r2SCAN+rVV10 run on Hg2BeTe3 (space group Cmc21, no. 36), B interstitial defect finished: relaxation volume of one B interstitial = 16.9 Å3, change in total magnetic moment of the cell on adding one B atom = 1 μ_B